DFT results

Within PET-MAD-S 1.6 (machine-learned potential), In2GaN3 in Immm is found to have a conventional cell volume of 138.7 Å³, a number of atoms in the cell of 12 and a volume per atom of 11.56 Å³.